Computed values

Q: What does DFT-r2SCAN give for Ag5GaAl (Cmcm)?
A: The unscreened plasma energy of free electrons is 5.92 eV, the least unscreened plasma energy over polarisations is 4.82 eV, the lowest plasmon is 9.25 eV, the plasmonic quality −ε1/ε2 at 633 nm is 0.82, the sunlight absorbed by an opaque piece is 26 % and the daylight through a 10 nm film is 24 %.

Task: estimate the DFT-r2SCAN result for Ca2AlRhO5 (Cmc2_1).
Answer: mean electron effective mass 1.40 m_e

Task: estimate the r2SCAN+rVV10 result for C6H4N2O7U (P2_12_12_1).
Answer: calculated least direct gap with spin-orbit coupling 2.40 eV

Q: What does r2SCAN+D4 give for silver subfluoride (Ag2F) (P-3m1)?
A: The net magnetic moment is 0.00 μB/atom.